First-principles data

HfTa2Si6 (C222)
functional: DFT (PBEsol)
unit cell volume: 265.3 Å³
number of formula units Z: 2
volume per atom: 14.74 Å³

rhenium silicide (Re3Si4) (#139)
functional: DFT (PBEsol)
cell volume (14 atoms): 181.6 Å³
volume per atom: 12.97 Å³

GeBi2Te4 (#160)
functional: rVV10
conventional cell volume (hexagonal axes): 717.5 Å³
number of formula units Z: 3

WCl3Br (#12)
functional: vdW-DF-C09
volume of the unit cell (20 atoms): 462.1 Å³
volume per atom: 23.11 Å³

NbW2Mo9 intermetallic (#71)
functional: DFT (r2SCAN)
volume of the conventional unit cell (24 atoms): 380.5 Å³

SrCa4Ag5 intermetallic (#123)
functional: DFT (r2SCAN)
unit cell volume: 259.6 Å³
number of formula units Z: 1

lanthanum bismuth molybdenum nitride (LaBi3Mo4N12) (#5)
functional: PET-OMAD-S (machine-learned potential)
unit cell volume: 640.7 Å³
number of formula units Z: 2
volume per atom: 16.02 Å³

cubic ZrSrO3 (#221)
functional: optB88-vdW
unit cell volume (Z = 1): 72.74 Å³

thallium copper manganese sulfide (TlCuMnS2) (#119)
functional: DFT (r2SCAN)
cell volume: 205.9 Å³
number of formula units Z: 2

hexagonal SnNi3
functional: PET-OMAD-S (machine-learned potential)
cell volume (8 atoms): 99.39 Å³

rubidium germanide (RbGe) (#189)
functional: MACE-MPA-0 (machine-learned potential)
cell volume V: 565.3 Å³
number of formula units Z: 6

calcium strontium gallium silicide (CaSrGaSi) (#38)
functional: PET-MAD-S 1.6 (machine-learned potential)
unit cell volume (8 atoms): 218.2 Å³

Mo5Al intermetallic (#10)
functional: HSEsol+SOC
unit-cell volume: 89.80 Å³
number of atoms in the cell: 6

lead titanium oxide (PbTi2O6) (#60)
functional: HSEsol
conventional cell volume: 391.3 Å³
number of atoms in the cell: 36

TiW2 intermetallic (#139)
functional: DFT (PBEsol)
unit cell volume: 93.68 Å³
number of atoms in the cell: 6

Al2PSb (#115)
functional: PET-MAD-S 1.6 (machine-learned potential)
unit cell volume: 98.89 Å³
number of formula units Z: 1
volume per atom: 24.72 Å³

Zr3Sc5Fe2Co6 intermetallic (#5)
functional: DFT (PBEsol)
remark: doubtful: it relaxed to a cell whose proportions differ from the given one's by over 8%
cell volume V: 475.7 Å³
number of atoms in the cell: 32

wurtzite-stannite CdLi2GeS4
functional: r2SCAN+rVV10
unit cell volume (Z = 2): 335.7 Å³
volume per atom: 20.98 Å³

Mo2O2I7Cl (#1)
functional: vdW-DF-C09
cell volume (12 atoms): 339.6 Å³

WPtCu intermetallic (#129)
functional: DFT (r2SCAN)
volume of the conventional unit cell (Z = 2): 85.08 Å³

V (#229)
functional: MS2
unit cell volume: 26.38 Å³
number of atoms in the cell: 2

LiHfRhPb (F-43m)
functional: hybrid DFT (HSE06)
unit cell volume (16 atoms): 269.6 Å³

rhodium iridium sulfide (Rh3IrS6) (#2)
functional: r2SCAN+rVV10
unit cell volume (20 atoms): 312.6 Å³

rock-salt MgS
functional: DFT (PBE)
cell volume (8 atoms): 146.6 Å³
volume per atom: 18.32 Å³